Crystal	Symmetry	Method	Result
manganese diselenide (MnSe$_2$)	P-3m1, no. 164	rev-vdW-DF2	cell volume V 59.72 Å³; number of atoms in the cell 3
SrBaTi2O6	P4/mmm	rigid-ion Morse (force field)	cell volume V 124.5 Å³; number of formula units Z 1
Co$_6$RhPt	P-6m2, no. 187	r2SCAN	cell volume V 94.56 Å³; number of formula units Z 1
CaPbClF3	P4/nmm	vdW-DF3-opt2	unit-cell volume (12 atoms) 202.0 Å³
La2ZnAl7	P4mm	r2SCAN	conventional cell volume 207.9 Å³; number of formula units Z 1
CdAlSbSe	R3m	PBEsol	unit cell volume (hexagonal axes, 12 atoms) 342.1 Å³
HfSi2	Fddd	CHGNet 0.3.0 (machine-learned potential)	unit cell volume (Z = 8) 395.3 Å³
Mg3ZnO4	Pm-3m	PBE	unit-cell volume 78.00 Å³; number of formula units Z 1